WC gives Zr6O2N [P-31m] (on the lattice of Zr6C2N) a density of states within about 0.2 eV of the Fermi level of 0.576 states/eV per atom. BEEF-vdW gives CoIr3Ga4 intermetallic [Im-3m, No. 229] a density of states within about 0.2 eV of the Fermi level of 0.375 states/eV per atom, a spin polarisation near the Fermi level of 41.77 % and a largest spin moment on one atom of 0.841 μB. DFT (LDA) gives NbSTe [P3m1, No. 156] a density of states within about 0.2 eV of the Fermi level of 0.793 states/eV per atom. DFT (r2SCAN) predicts that In4Sn [C2/m] (+1.5% biaxial strain in the (001) plane) has a density of states within about 0.2 eV of the Fermi level of 0.437 states/eV per atom and a mean in-plane stress, positive in tension of 1.137 GPa. AM05 gives Al5Ge [Cmmm] a density of states within about 0.2 eV of the Fermi level of 0.406 states/eV per atom. DFT-PBEsol predicts that Hf3VN [Pm-3m] (on the lattice of Hf3TiN) has a density of states within about 0.2 eV of the Fermi level of 0.795 states/eV per atom and a largest spin moment on one atom of 0.000 μB. SCAN gives MoRhCu2 [P4/mmm] (on the lattice of TiRhCu2) a density of states within about 0.2 eV of the Fermi level of 1.031 states/eV per atom and a mean Fermi velocity of 3.232 10⁵ m/s. DFT (r2SCAN) predicts that CaIrInSn [Cmc21] (at 2 GPa) has a density of states within about 0.2 eV of the Fermi level of 0.431 states/eV per atom. mTASK predicts that NbIr intermetallic [Cmcm, No. 63] has a density of states within about 0.2 eV of the Fermi level of 0.601 states/eV per atom and a mean Fermi velocity of 4.527 10⁵ m/s. hybrid DFT (HSE06) gives the (010) surface plane of scandium platinum aluminum germanide Sc2Pt4AlGe [Amm2, No. 38] (7.0 Å thick film) a density of states within about 0.2 eV of the Fermi level of 0.318 states/eV per atom. r2SCAN+rVV10 gives In3GaNSb3 [Pm] a density of states within about 0.2 eV of the Fermi level of 0.270 states/eV per atom. DFT (r2SCAN) predicts that TiAg5 [P4/mmm] (remark: doubtful: a missing or small moment may come from starting with too little spin, or none) has a density of states within about 0.2 eV of the Fermi level of 0.656 states/eV per atom.